Computed values

Ag₂AsTeS₄ (space group P1, No. 1) by r2SCAN+rVV10 -> 4d-projected local density of states at the Fermi level per eV per silver atom 0.17, 4s-projected local density of states at the Fermi level per eV per arsenic atom 0.022, 4p-projected local density of states at the Fermi level per eV per arsenic atom 0.075, 5s-projected local density of states at the Fermi level per eV per tellurium atom 0.014, 5p-projected local density of states at the Fermi level per eV per tellurium atom 0.35, 3p-projected local density of states at the Fermi level per eV per sulfur atom 0.25
ZrRuSn (space group P4/nmm, No. 129) by DFT (r2SCAN) -> 4d-projected local density of states at the Fermi level per eV per zirconium atom 0.36, 4d-projected local density of states at the Fermi level per eV per ruthenium atom 0.26, 5s-projected local density of states at the Fermi level per eV per tin atom 0.005, 5p-projected local density of states at the Fermi level per eV per tin atom 0.16
Sr3Co2Ge7 (space group Cmmm) by DFT (r2SCAN) -> 4d-projected local density of states at the Fermi level per eV per strontium atom 0.27, 3d-projected local density of states at the Fermi level per eV per cobalt atom 1.06, 4s-projected local density of states at the Fermi level per eV per germanium atom 0.064, 4p-projected local density of states at the Fermi level per eV per germanium atom 0.39
Ta₅Au (space group Cmmm, No. 65) by DFT (r2SCAN) -> 5d-projected local density of states at the Fermi level per eV per tantalum atom 0.84, 5d-projected local density of states at the Fermi level per eV per gold atom 0.20